{"formula": "2D layered perovskite caesium antimony iodide", "xc": "r2SCAN+rVV10", "shear modulus [GPa]": 7.4, "Young's modulus [GPa]": 19.0, "Poisson ratio": 0.28, "density [g/cm³]": 4.69, "hydrostatic bulk modulus [GPa]": 14.3, "universal anisotropy index": 0.14}
{"formula": "triclinic Ni(UO2)2(PO4)2·12H2O", "sg": "P-1", "xc": "r2SCAN+U+rVV10", "shear modulus [GPa]": 16.6, "Young's modulus [GPa]": 42.4, "Poisson ratio": 0.28, "density [g/cm³]": 3.25, "hydrostatic bulk modulus [GPa]": 31.9, "universal anisotropy index": 2.0}
{"formula": "rhombohedral Sc8CSe3S4", "sg": "R-3m", "xc": "r2SCAN", "shear modulus [GPa]": 65.8, "Young's modulus [GPa]": 162, "Poisson ratio": 0.23, "density [g/cm³]": 4.21, "hydrostatic bulk modulus [GPa]": 101, "universal anisotropy index": 0.31}
{"formula": "tetragonal hafnium zirconium nitride (Hf4ZrN4)", "sg": "I4/m", "xc": "r2SCAN", "shear modulus [GPa]": 128, "Young's modulus [GPa]": 325, "Poisson ratio": 0.27, "density [g/cm³]": 12.2, "hydrostatic bulk modulus [GPa]": 238, "universal anisotropy index": 0.06}
{"formula": "LaCuAgSi2", "sg": "I-4m2", "xc": "r2SCAN", "shear modulus [GPa]": 64.0, "Young's modulus [GPa]": 160, "Poisson ratio": 0.25, "density [g/cm³]": 6.60, "hydrostatic bulk modulus [GPa]": 105, "universal anisotropy index": 0.19}
{"formula": "C4H6N6O3", "sg": "C2/c", "xc": "r2SCAN+rVV10", "shear modulus [GPa]": 9.7, "Young's modulus [GPa]": 24.5, "Poisson ratio": 0.26, "density [g/cm³]": 1.77, "hydrostatic bulk modulus [GPa]": 14.9, "universal anisotropy index": 2.9}
{"formula": "tetragonal silver tetrathiotungstate (Ag2WS4)", "sg": "P-42m", "xc": "r2SCAN+rVV10", "shear modulus [GPa]": 10.3, "Young's modulus [GPa]": 26.4, "Poisson ratio": 0.28, "density [g/cm³]": 4.83, "hydrostatic bulk modulus [GPa]": 17.6, "universal anisotropy index": 4.4}
{"formula": "monoclinic C14H12CoN4O2", "sg": "C2/c", "xc": "r2SCAN+rVV10", "shear modulus [GPa]": 3.9, "Young's modulus [GPa]": 10.8, "Poisson ratio": 0.38, "density [g/cm³]": 1.62, "hydrostatic bulk modulus [GPa]": 12.6, "universal anisotropy index": 4.0}
{"formula": "monoclinic zirconium gallium sulfide (Zr4Ga2S)", "sg": "C2/m", "xc": "r2SCAN", "shear modulus [GPa]": 57, "Young's modulus [GPa]": 149}
{"formula": "orthorhombic lanthanum vanadium oxide (La3VO6)", "sg": "Cmc2_1", "xc": "r2SCAN+U", "shear modulus [GPa]": 44.9, "Young's modulus [GPa]": 120, "Poisson ratio": 0.33, "density [g/cm³]": 5.85, "hydrostatic bulk modulus [GPa]": 119, "universal anisotropy index": 0.31}
{"formula": "Li3Pd2CuH9", "sg": "R-3m", "xc": "r2SCAN", "shear modulus [GPa]": 18, "Young's modulus [GPa]": 49}
{"formula": "K3Al5Te8", "sg": "C2", "xc": "r2SCAN+rVV10", "shear modulus [GPa]": 15, "Young's modulus [GPa]": 37}
{"formula": "TbPd2Ga", "sg": "Pnma", "xc": "r2SCAN", "shear modulus [GPa]": 35.7, "Young's modulus [GPa]": 97.3, "Poisson ratio": 0.36, "density [g/cm³]": 10.1, "hydrostatic bulk modulus [GPa]": 118, "universal anisotropy index": 0.53}
{"formula": "monoclinic C7H14AgF3O3S4Si", "sg": "P2_1", "xc": "r2SCAN+rVV10", "shear modulus [GPa]": 6.1, "Young's modulus [GPa]": 15.6, "Poisson ratio": 0.27, "density [g/cm³]": 2.09, "hydrostatic bulk modulus [GPa]": 11.0, "universal anisotropy index": 0.37}
{"formula": "triclinic Sb4O2S3", "sg": "P-1", "xc": "r2SCAN+rVV10", "shear modulus [GPa]": 9.8, "Young's modulus [GPa]": 25.1, "Poisson ratio": 0.28, "density [g/cm³]": 4.75, "hydrostatic bulk modulus [GPa]": 15.0, "universal anisotropy index": 4.9}
{"formula": "monoclinic NaTi2BrCl8", "sg": "C2/c", "xc": "r2SCAN+U+rVV10", "shear modulus [GPa]": 9, "Young's modulus [GPa]": 22}
{"formula": "CaNb6Sn6", "sg": "P6/mmm", "xc": "r2SCAN+rVV10", "shear modulus [GPa]": 75, "Young's modulus [GPa]": 186}
{"formula": "tetragonal calcium nickel tin arsenide (Ca2Ni4SnAs3)", "sg": "P-4m2", "xc": "r2SCAN", "shear modulus [GPa]": 39.4, "Young's modulus [GPa]": 105, "Poisson ratio": 0.33, "density [g/cm³]": 6.46, "hydrostatic bulk modulus [GPa]": 104, "universal anisotropy index": 0.12}
{"formula": "W15Te6Se10S14", "sg": "P-6", "xc": "r2SCAN+rVV10", "shear modulus [GPa]": 23, "Young's modulus [GPa]": 60}
{"formula": "triclinic AuGe12Si16P3", "sg": "P1", "xc": "r2SCAN", "shear modulus [GPa]": 59.2, "Young's modulus [GPa]": 144, "Poisson ratio": 0.22, "density [g/cm³]": 3.99, "hydrostatic bulk modulus [GPa]": 85.3, "universal anisotropy index": 0.30}
{"formula": "monoclinic C12H8FeN2", "sg": "P2_1/m", "xc": "r2SCAN+rVV10", "shear modulus [GPa]": 5.1, "Young's modulus [GPa]": 13.5, "Poisson ratio": 0.33, "density [g/cm³]": 1.73, "hydrostatic bulk modulus [GPa]": 13.0, "universal anisotropy index": 4.0}
{"formula": "tetragonal zirconium nitride (Zr8N5)", "sg": "P-4m2", "xc": "r2SCAN", "shear modulus [GPa]": 85.8, "Young's modulus [GPa]": 224, "Poisson ratio": 0.31, "density [g/cm³]": 6.82, "hydrostatic bulk modulus [GPa]": 192, "universal anisotropy index": 0.54}
{"formula": "monoclinic Y-Pd-Al compound Y3Pd3Al8", "sg": "C2/m", "xc": "r2SCAN", "shear modulus [GPa]": 52.9, "Young's modulus [GPa]": 136, "Poisson ratio": 0.28, "density [g/cm³]": 5.17, "hydrostatic bulk modulus [GPa]": 103, "universal anisotropy index": 0.96}
{"formula": "RbSF5", "sg": "Pnma", "xc": "r2SCAN", "shear modulus [GPa]": 6.5, "Young's modulus [GPa]": 17.1, "Poisson ratio": 0.32, "density [g/cm³]": 3.07, "hydrostatic bulk modulus [GPa]": 15.1, "universal anisotropy index": 1.5}
{"formula": "monoclinic lanthanum copper silicide (La3Cu2Si4)", "sg": "C2/m", "xc": "r2SCAN", "shear modulus [GPa]": 61.6, "Young's modulus [GPa]": 151, "Poisson ratio": 0.22, "density [g/cm³]": 5.63, "hydrostatic bulk modulus [GPa]": 90.3, "universal anisotropy index": 0.14}
{"formula": "tetragonal Zr-Mo-Rh compound Zr5MoRh4", "sg": "P4/mmm", "xc": "r2SCAN", "shear modulus [GPa]": 44.0, "Young's modulus [GPa]": 122, "Poisson ratio": 0.38, "density [g/cm³]": 8.98, "hydrostatic bulk modulus [GPa]": 170, "universal anisotropy index": 0.44}
{"formula": "orthorhombic chromium manganese silicide (CrMnSi4)", "sg": "C222", "xc": "r2SCAN", "shear modulus [GPa]": 143, "Young's modulus [GPa]": 348}
{"formula": "BaIn2F8", "sg": "C2/m", "xc": "r2SCAN", "shear modulus [GPa]": 37.2, "Young's modulus [GPa]": 99.9, "Poisson ratio": 0.34, "density [g/cm³]": 6.07, "hydrostatic bulk modulus [GPa]": 104, "universal anisotropy index": 2.4}
{"formula": "monoclinic zirconium platinum tin germanide (Zr2Pt2SnGe)", "sg": "Pm", "xc": "r2SCAN", "shear modulus [GPa]": 68.0, "Young's modulus [GPa]": 177, "Poisson ratio": 0.30, "density [g/cm³]": 10.3, "hydrostatic bulk modulus [GPa]": 151, "universal anisotropy index": 0.14}
{"formula": "hexagonal Pr-Au-In compound PrAuIn", "sg": "P-62m", "xc": "r2SCAN", "shear modulus [GPa]": 29.9, "Young's modulus [GPa]": 79.9, "Poisson ratio": 0.34, "density [g/cm³]": 10.1, "hydrostatic bulk modulus [GPa]": 82.4, "universal anisotropy index": 3.0}
{"formula": "tetragonal BaScO2F", "sg": "P4/mmm", "xc": "r2SCAN", "shear modulus [GPa]": 80.2, "Young's modulus [GPa]": 199, "Poisson ratio": 0.24, "density [g/cm³]": 5.37, "hydrostatic bulk modulus [GPa]": 128, "universal anisotropy index": 0.16}
{"formula": "tetragonal thorium chromium germanide (ThCr2Ge2)", "sg": "I4/mmm", "xc": "PBEsol", "shear modulus [GPa]": 36, "Young's modulus [GPa]": 99}